Computed values

At the r²SCAN+rVV10 level, In₂Po₃ (space group Imm2, #44) shows a PDOS(EF) of indium 5s orbitals per eV per atom of In of 0.001, a PDOS(EF) of indium 5p orbitals per eV per atom of In of 0.00 and a PDOS(EF) of polonium 6p orbitals per eV per atom of Po of 0.023.

According to r2SCAN, Ga₂PtPdZr₂ (space group P6̄m2, #187) has a PDOS(EF) of zirconium 4d orbitals per eV per atom of Zr of 0.59, a PDOS(EF) of palladium 4d orbitals per eV per atom of Pd of 0.20, a PDOS(EF) of platinum 5d orbitals per eV per atom of Pt of 0.21, a PDOS(EF) of gallium 4s orbitals per eV per atom of Ga of 0.024 and a PDOS(EF) of gallium 4p orbitals per eV per atom of Ga of 0.27.